1. Ta2S3 (P6_322): r²SCAN hull distance 0.0 meV per atom, cohesive energy of the solid 6.17 eV/atom, crystal density 8.37 g cm⁻³, formation energy E_f calculated with spin–orbit coupling (SOC) -1.207 eV/atom